Simulation summary

Calculations on γ-Li3PS4 with r2SCAN meta-GGA yield a stiffness coefficient c11 of 47.4 GPa, a stiffness coefficient c12 of 27.4 GPa, a stiffness coefficient c13 of 22.8 GPa, a stiffness coefficient c22 of 52.3 GPa, a stiffness coefficient c23 of 21.5 GPa and a stiffness coefficient c33 of 59.9 GPa. With r2SCAN+rVV10, we obtain for C10H10AgBF4N4S (P2_12_12, orthorhombic) a principal EFG component Vzz at the S site of -27.8 ×10²¹ V/m², a ηQ(S) of 0.61, a S quadrupolar coupling constant CQ (absolute value) of 46.6 MHz and a highest zero-field quadrupole resonance frequency of the S nuclei of 24.7 MHz. Calculations on HfSr6O8 (Fm-3m, cubic) (gap: G0W0, wavelength: 193, thickness: 500) with G0W0@r2SCAN yield a calculated Eg (G0W0, target gap for shifting the spectrum) of 5.79 eV. Calculations on CrZnMg30O32 (P4/mmm, tetragonal) with HSE06 hybrid DFT yield a calculated band gap of 2.62 eV. With r2SCAN+rVV10, we obtain for orthorhombic Pd3S(111) on a cubic CdS(100) substrate (remark: this method failed a lab check: work of separation) an ideal work of separation of 1.65 J/m². Calculations on Ga5CoSc3 (P-62m, hexagonal) with r2SCAN meta-GGA yield a principal EFG component Vzz at the Sc site of -1.46 ×10²¹ V/m², a ηQ(Sc) of 0.77, a Sc quadrupolar coupling constant CQ (absolute value) of 7.74 MHz, a highest zero-field quadrupole resonance frequency of the Sc nuclei of 1.55 MHz, a principal EFG component Vzz at the Co site of 1.23 ×10²¹ V/m² and a ηQ(Co) of 0.00. With r2SCAN+U+rVV10, we obtain for MnPaCl6 (P-31m) a formation energy from the elements of -1.91 eV atom⁻¹. With r2SCAN+rVV10, we obtain for Pb3Ag2Br8 (C2/m, monoclinic) a principal EFG component Vzz at the Ag site of 10.2 ×10²¹ V/m² and a ηQ(Ag) of 0.05. Calculations on Li3RaAs2 (C2/m) with r2SCAN meta-GGA yield an electron effective mass along [001] of 0.30 m₀, an electron effective mass along the b axis of 0.69 m₀ and a conduction-band effective mass along the bc-plane normal of 28 m₀. Calculations on Cr_Zn in ZnSr2P2 (Ibam, orthorhombic) with r2SCAN+rVV10 with HSE06 band edges (remark: further charges may be stable) yield a free-to-bound emission linewidth at 300 K (electron capture in charge state +1) of 0.30 eV. Calculations on In4LaCa3 (R-3m, rhombohedral) with r2SCAN meta-GGA yield an elastic shear modulus of 21.1 GPa, an elastic modulus of 54.3 GPa, a transverse contraction ratio of 0.28, a density of 5.13 g cm⁻³, a bulk modulus under hydrostatic loading of 41.6 GPa and a universal anisotropy index (5G_V/GR + KV/KR − 6) of 3.5. Calculations on the 119Sn Mössbauer spectrum of Sn6SiO8 (P6_3mc, hexagonal) with r2SCAN meta-GGA yield a mean IS (vs. CaSnO3 or SnO2) of 2.88 mm/s. Calculations on AlBiBa2Se5 (Cmc2_1, orthorhombic) with r2SCAN+rVV10 yield a calculated band gap of 2.03 eV. Calculations on InVCo2 (P4/mmm, tetragonal) with r2SCAN meta-GGA yield an average volume of cobalt atoms by Bader partitioning of 13.8 Å³, an average volume of vanadium atoms by Bader partitioning of 10.0 Å³ and an average volume of indium atoms by Bader partitioning of 16.8 Å³. With r2SCAN meta-GGA, we obtain for columbite-type V2MgO6 (Pbcn, orthorhombic) an electron polaron coupling constant α of 4.57, a hole Fröhlich coupling constant of 3.42, a h⁺ polaron binding energy of 284 meV and an averaged LO-phonon energy ELO of 79 meV. With HSE06 hybrid DFT, we obtain for Al on Ge's site in SrGa2Ge2O8 (P21/c) (site 4e at 0.06 0.08 0.74) (remark: further charges may be stable) a (0/−) defect level above the top of the valence band of 1.29 eV and a (0/−) defect level below the bottom of the conduction band of 3.86 eV. Calculations on Ca_i migration in ordered crystalline ZnGaInO4 (doubly positive) with HSE06 hybrid DFT (remark: this method missed its lab check) yield a migration energy along the [0 1 0] direction of 1.44 eV. With r2SCAN+U+rVV10 shifted to the HSE06 gap, we obtain for CrScKBr6 (C2/c, monoclinic) a static refractive index n(0) of 1.81, a clamped-ion dielectric permittivity ε(∞) of 3.26, an index of refraction at 589 nm of 1.85, a long-wavelength refractive-index anisotropy of 0.062, an optical birefringence at 589 nm of 0.075 and an Abbe number of 24. With r2SCAN meta-GGA, we obtain for FeSeS (Pmn21) a high-frequency edge of the phonon DOS of 409 cm-1, a frequency of the uppermost LO branch as q → 0 of 409 cm-1, a mean phonon frequency of 267 cm-1, a Debye temperature from the mean phonon frequency of 513 K, a largest phonon band gap of 0 cm-1 and a ZPE of 49.7 meV atom⁻¹. With r2SCAN meta-GGA, we obtain for a (1 1 0)-oriented Nb3AgO8 surface (Ibam, orthorhombic) (O termination above O and 2 O and, on the other side, 3 O termination above Ag2Nb2) a surface energy γ̄ (mean of top and bottom surfaces) of 1.03 J/m², a position of filled surface states above the valence band edge of 0.20 eV and a mean direction-averaged surface stress (tensile positive) of 2.8 N/m. With PET-OMat-S (machine-learned potential), we obtain for MoSi2-type AlCr2 (uniaxially strained by -1% along [100]) a lowest zone-center optical phonon frequency (negative if imaginary) of 196.0 cm-1. Calculations on AuRhTa (Imm2, orthorhombic) with r2SCAN meta-GGA yield a ρλ product along the least favorable axis of 39.5 ×10⁻¹⁶ Ω m². Calculations on Cu2Rh5La2Sb (P4/mbm, tetragonal) with r2SCAN meta-GGA yield a mean atomic volume of 17.3 A^3/atom. With r2SCAN+D3(BJ)-ATM, we obtain for Cd2SiGePAs3 (P1) (on the lattice of Zn2SiGePAs3) a calculated lowest direct bandgap of 1.583 eV.